Calculated properties

DFT-r2SCAN run on Ti2SnO (P63/mmc) finished: first-step aluminum uptake by weight of starting material = 2.3 %